First-principles data

vdW-DF2 predicts that Mg2Cd3SSe4 (space group R3m) has a directionally averaged hole effective mass (harmonic mean) of 0.283 m₀.

BEEF-vdW gives M'-LuO4Ta (space group #13) ((100) in-plane biaxial strain of +1%) a directionally averaged hole effective mass (harmonic mean) of 2.255 m₀.

PBEsol predicts that BIn3P3Sb (space group #38) has a directionally averaged hole effective mass (harmonic mean) of 0.082 m₀, a G_VRH of 36.00 GPa, an aggregate Young's modulus Y (VRH) of 92.19 GPa, a Poisson's ratio (Voigt–Reuss–Hill average) of 0.280 and a Vickers hardness H_V from an empirical formula of 5.436 GPa.

mTASK gives ordered MgTe0.2Se0.8 (space group #71) a directionally averaged hole effective mass (harmonic mean) of 0.470 m₀.

PBEsol gives LaO8Ta2Y (space group #5) a directionally averaged hole effective mass (harmonic mean) of 2.082 m₀, a G_VRH of 69.67 GPa, an aggregate Young's modulus Y (VRH) of 181.6 GPa, a highest Γ-point phonon frequency of the simulation cell of 796.8 cm^-1, an energy relative to the composition-weighted average of YTaO4 and LaTaO4 in their C2/c forms of 11.76 meV/atom and a Poisson's ratio (Voigt–Reuss–Hill average) of 0.303.

TASK predicts that AlGaN3Sc (space group #107) has a directionally averaged hole effective mass (harmonic mean) of 0.385 m₀.

GLLB-SC predicts that CdHgZn2Se4 (space group P-42m) has a directionally averaged hole effective mass (harmonic mean) of 0.173 m₀.

r²SCAN gives tetragonal perovskite O3SnSr ((001) in-plane biaxial strain of +3%) (remark: doubtful) a directionally averaged hole effective mass (harmonic mean) of 1.678 m₀.

MS1 predicts that CsHgLiSe2 (space group #119) has a directionally averaged hole effective mass (harmonic mean) of 0.492 m₀.

MS0 predicts that ordered Si0.5Ge0.5C (space group #156) (4 GPa) has a directionally averaged hole effective mass (harmonic mean) of 0.556 m₀.

HSE06+D3(BJ) predicts that Br2Cl2In3O4Sc (space group #42) (remark: doubtful) has a directionally averaged hole effective mass (harmonic mean) of 1.265 m₀.

TASK predicts that N2OScTa (space group #42) (remark: doubtful) has a directionally averaged hole effective mass (harmonic mean) of 1.185 m₀.

LAK gives In2NbO8V (space group #3) (remark: doubtful) a directionally averaged hole effective mass (harmonic mean) of 1.373 m₀.

rev-vdW-DF2 gives Ga2TeSe (space group P63mc) a directionally averaged hole effective mass (harmonic mean) of 0.191 m₀, a G_VRH of 16.19 GPa, an aggregate Young's modulus Y (VRH) of 40.48 GPa, a C11 of 76.25 GPa and a C12 of 19.15 GPa.

mBJ gives CaPb2Te3 (space group Immm) a directionally averaged hole effective mass (harmonic mean) of 0.209 m₀.

PBEsol gives CsNa2S3SbSe (space group #8) a directionally averaged hole effective mass (harmonic mean) of 1.824 m₀, a G_VRH of 8.25 GPa, an aggregate Young's modulus Y (VRH) of 21.58 GPa, a highest Γ-point phonon frequency of the simulation cell of 365.1 cm^-1, an energy relative to the composition-weighted average of CsNa2SbSe4 and CsNa2SbS4 in their I-42m forms of 0.348 meV/atom and a Poisson's ratio (Voigt–Reuss–Hill average) of 0.308.